At the r2SCAN+rVV10 level, the Sr-terminated orthorhombic perovskite-type SrZrO3 (101)/Ag (111) interface shows a separation between the metal and substrate slabs of 2.60 angstrom.
At the r²SCAN level, Sc4Ni2RhAu (R-3m) shows an energy width ΔE of the hyperbolic window of 0.00 eV and an absorptive part ε_2 of the interband dielectric function averaged from 800 to 2500 nm of 21.
At the r²SCAN level, La2Cu4ZnAl3 (P-4m2) shows a wavelength of the reflectance dip of 520 nm and a dip reflectivity R_dip of 49 %.
According to r²SCAN, Y7Ir2S2 (Imm2) has an absorptive part ε_2 of the interband dielectric function averaged from 800 to 2500 nm of 31.
At the HSE12 level, Ca2OsBiO6 (R-3) (-2% biaxial strain in the (0001) plane) shows a highest spin moment of any atom of 2.267 Bohr magnetons.
At the r²SCAN level, CaLaPt2 (Fm-3m) shows an interband part of Im ε(ω) at a photon energy of 3 eV of 10 and an interband part of Im ε(ω) at a photon energy of 5 eV of 11.
According to r²SCAN, potassium neodymium tungstate (C2/m) (at 300 K) has a κ_ph of 2.7 W m⁻¹ K⁻¹, an isotope-pure lattice thermal conductivity (LTC) of 2.7 W m⁻¹ K⁻¹, a phonon thermal conductivity for a grain size of 100 nm of 2.0 W m⁻¹ K⁻¹, a phononic thermal diffusivity of 1.2 mm²/s, a ρc_v of 2.26 MJ/(m³ K) and a heat-capacity-weighted anharmonic phonon linewidth as a percentage of frequency of 2.3.
According to r2SCAN+rVV10, rhombohedral CdCN2 (01-12) on a hexagonal CdS (10-10) substrate has a W_sep of 0.49 J/m2, a d_min (film–substrate) of 2.38 angstrom and an interface dipole Δ of -0.83 eV.
According to r²SCAN, Hf2ZrBi (P21/m) has a Fermi-level DOS projected onto Hf 5d orbitals (per eV per Hf atom) of 0.84, a Fermi-level DOS projected onto Zr 4d orbitals (per eV per Zr atom) of 1.22, a Fermi-level DOS projected onto Bi 6s orbitals (per eV per Bi atom) of 0.014 and a Fermi-level DOS projected onto Bi 6p orbitals (per eV per Bi atom) of 0.12.
According to r²SCAN, TaW3Mo4Ru4Pt4 (Immm) (-1.5% biaxial strain in the (001) plane) has a longest W bond length in the first coordination shell of 2.771 angstrom and a strain component in the direction normal to (001) of 1.346 %.
At the r²SCAN level, the (001) surface of Hf7ZrO16 (P1) (ending in 2 O over 2 O, 2 Hf, 2 Hf, 2 O, 2 O, 2 O, 2 O and HfZr and, on the other side, ending in 2 O over 2 O, 2 Hf and HfZr) shows a surface energy averaged over both terminations of 1.69 J/m2, an occupied surface-state energy referenced to the valence band top of 0.45 eV, a depth of empty surface states below the conduction band minimum of 0.30 eV and a mean direction-averaged surface stress (tensile positive) of 2.0 N/m.
According to PBEsol+DMFT at 600 K with a fixed double counting, paramagnetic, NiPtSi2 (P21/m) has a DMFT spectral gap in the paramagnetic state of 0.0 eV, an effective mass enhancement from dynamical mean-field theory of 1.11, a Sommerfeld constant per formula unit calculated within DMFT of 3.8 mJ/(mol K²), a max. local √⟨m_z²⟩ (DMFT) of 0.98 Bohr magnetons and a largest PM-state long-lived site magnetic moment along one axis calculated with DMFT of 0.04 Bohr magnetons.
According to AMSET without the carriers' screening of phonons (r2SCAN's bands fitted to HSE06's, with spin-orbit coupling), Ag2MgGeTe4 (I-4) has a ratio of the maximum p-type power factor along the best axis to the worst-axis power factor at the same carrier concentration (AMSET, 900 K) of 1.0, a p-type PF_max (AMSET, best axis, 900 K) of 20.6 μW/(cm K²), a hole conductivity σ_p from AMSET (10¹⁹ holes/cm³, 900 K) of 33 S/cm and a hole mobility at p = 10¹⁹ cm⁻³ and 900 K (AMSET) of 21 cm²/(V s).
According to r2SCAN+U, Na3CoCl6 (P-1) has a mean Bader effective charge Q_B of Na of 0.89 e, a mean Bader effective charge Q_B of Co of 1.49 e and a mean Bader effective charge Q_B of Cl of -0.69 e.
At the Boltzmann equation in PET-MAD, on a structure that the potential relaxed and DFT didn't level, YSc2Ni3Sb3 (P3m1) (temperature: 300) shows a mean lattice thermal conductivity κ_L at 300 K (BTE, machine learning potential) of 7.31 W m⁻¹ K⁻¹, a largest eigenvalue of the κ_l tensor at 300 K (MLIP + BTE) of 7.81 W m⁻¹ K⁻¹, a lattice contribution to the thermal conductivity at 300 K, minimized over direction (Boltzmann equation, ML interatomic potential) of 6.31 W m⁻¹ K⁻¹, a ratio of maximum to minimum directional lattice thermal conductivity at 300 K from the Boltzmann transport equation with a machine learning interatomic potential of 1.24, an average lattice thermal conductivity without isotope scattering at 300 K from the Boltzmann transport equation with a machine-learned interatomic potential of 7.47 W m⁻¹ K⁻¹ and a mean frequency-normalised phonon linewidth at 300 K from MLIP-based Boltzmann transport of 0.68 %.
At the r²SCAN level, SrRhRuO6 (P312) shows a B/G of 2.53, a longitudinal acoustic velocity of 5.44 km s⁻¹, a shear sound velocity of 2.77 km s⁻¹, a mean sound speed of 3.10 km s⁻¹, a Debye temperature of 386 K and a theoretical minimum κ_L of 1.1 W m⁻¹ K⁻¹.